Simulation summary

| Compound | Symmetry | Functional | Result |
|---|---|---|---|
| C54 NbSi2 | Fddd | MACE-MPA-0 (machine-learned potential) | unit cell volume (24 atoms) 354.4 Å³ |
| ZrWGa6 | C2/m, No. 12 | MACE-MPA-0 (machine-learned potential) | cell volume 258.1 Å³; number of atoms in the cell 16 |
| K2TiF6 | P-3m1, No. 164 | r2SCAN+U | conventional cell volume 129.9 Å³; number of atoms in the cell 9 |
| Ti4Ta2Ge3C4 | P-6m2, No. 187 | r2SCAN meta-GGA | volume of the conventional unit cell 170.2 Å³; number of formula units Z 1 |
| W2Ti3Hf2N7 | R3m | PET-OMat-S (machine-learned potential) | volume of the unit cell (hexagonal axes) 436.8 Å³; number of atoms in the cell 42 |
| ScSb2S4I | P4/mmm, No. 123 | DFT (PBEsol) | conventional cell volume 245.6 Å³; number of formula units Z 1; volume per atom 30.69 Å³ |
| SeO2 | P42/mbc | r2SCAN meta-GGA | cell volume (Z = 8) 364.1 Å³ |
| NbP | Fm-3m, No. 225 | WC | volume of the conventional unit cell (Z = 4) 127.5 Å³ |
| TlInS2 | I222, No. 23 | vdW-DF | cell volume V (Z = 4) 472.8 Å³ |
| AgGa3AsPSe2 | P1, No. 1 | PET-OMAD-S (machine-learned potential) | unit cell volume 547.5 Å³; number of atoms in the cell 24 |
| Fe2CoPdNi4 | C2/m, No. 12 | EAM (force field) | cell volume 187.7 Å³; number of atoms in the cell 16 |
| Ca13Pb2Ti15Tc2O48 | P1, No. 1 | r2SCAN meta-GGA | unit-cell volume (80 atoms) 906.4 Å³ |
| Sr2Ni2CP2 | C2/m, No. 12 | MACE-MPA-0 (machine-learned potential) | cell volume (Z = 2) 256.4 Å³; volume per atom 18.31 Å³ |
| baddeleyite-type HfO2 | - | HSE06 hybrid DFT | unit cell volume (Z = 4) 136.3 Å³ |
| NaBa2O | Cmme, No. 67 | r2SCAN meta-GGA | cell volume (Z = 4) 726.6 Å³ |
| MnCoAs6 | C2/m, No. 12 | r2SCAN meta-GGA | unit-cell volume (Z = 4) 588.8 Å³ |
| ZnReS4 | P2/m | PET-OMat-S (machine-learned potential) | conventional cell volume 104.1 Å³; number of formula units Z 1 |
| K2PbO3 | Cmc21, No. 36 | DFT (PBE) | unit-cell volume 467.3 Å³; number of atoms in the cell 24 |
| AgAlSeTe | Cc, No. 9 | PET-OMAD-S (machine-learned potential) | unit cell volume (16 atoms) 430.4 Å³; volume per atom 26.90 Å³ |
| MoSi2 | P63/mmc, No. 194 | r2SCAN+D4 | volume of the unit cell (Z = 2) 91.98 Å³ |
| CsKAs | P63/mmc, No. 194 | r2SCAN+rVV10 | unit-cell volume (Z = 4) 446.8 Å³ |
| CsRbLi2Se2 | P4mm, No. 99 | SevenNet-l3i5 (machine-learned potential) | volume of the conventional unit cell 171.5 Å³; number of atoms in the cell 6 |
| BaAl2Te4 | P4/nbm, No. 125 | DFT (PBE) | unit cell volume 508.5 Å³; number of atoms in the cell 14 |
| Hg3CdTe4 | P-43m | r2SCAN+rVV10 | volume of the conventional unit cell 277.8 Å³; number of atoms in the cell 8; volume per atom 34.72 Å³ |
| Co4Ni4Pt | I4/mmm, No. 139 | r2SCAN meta-GGA | cell volume 201.6 Å³; number of formula units Z 2 |
| Ba4AgTe3 | Pmmm, No. 47 | r2SCAN+rVV10 | unit cell volume (8 atoms) 339.4 Å³; volume per atom 42.42 Å³ |
| Zn2AgGa | P4/mmm, No. 123 | SCAN+rVV10 | cell volume V 61.01 Å³; number of formula units Z 1; volume per atom 15.25 Å³ |
| PbZn2SeTe2 | Imm2 | DFT-LDA | volume of the conventional unit cell (12 atoms) 372.4 Å³ |
| Cd3ZnSe4 | R3m, No. 160 | OFR2 | cell volume (hexagonal axes, 24 atoms) 642.1 Å³ |
| C5H3Cl2HgI2P | C2/c | MACE-MPA-0+D3(BJ) (machine-learned potential) | unit cell volume 2399 Å³; number of atoms in the cell 112; volume per atom 21.42 Å³ |
| Na2AuF | R-3m | HSE06 hybrid DFT | unit cell volume (hexagonal axes) 195.1 Å³; number of atoms in the cell 12 |
| YHBr2 | P63/mmc, No. 194 | DFT-LDA | conventional cell volume (Z = 2) 165.4 Å³ |